Q: What does HISS give for tetragonal Ba$_{2}$Cu [I4/mmm] (constrained to the Ba$_{2}$Ag lattice) (remark: without LO-TO splitting)?
A: The highest zone-center phonon frequency is 85 cm-1.